Calculated properties

Q: What does DFT-r2SCAN give for the 237Np Mössbauer spectrum of Rb2NpBr2Cl4 (I4/mmm)?
A: The neptunium isomer shift referenced to NpAl2 is -5 mm/s.

Q: What does DFT-r2SCAN give for the 237Np Mössbauer effect in CaNpVO6 (P2_1/c)?
A: The neptunium isomer shift referenced to NpAl2 is -24 mm/s.

Task: estimate the r2SCAN+rVV10 result for the 237Np Mössbauer effect in AgNpI6 (C2/m).
Answer: neptunium isomer shift referenced to NpAl2 1 mm/s

Q: What does r2SCAN+rVV10 give for the 237Np Mössbauer effect in Tl3Y2NpS6 (C2/m)?
A: The neptunium isomer shift referenced to NpAl2 is 20 mm/s.